Within r²SCAN, Al3C [R-3m] is found to have an elastic constant (C11) of 295 GPa, an elastic constant (C12) of 53.6 GPa, an elastic constant (C13) of 37.2 GPa, an elastic constant (C33) of 264 GPa, an elastic constant (C44) of 34.7 GPa and an elastic constant (C14) of -20.8 GPa.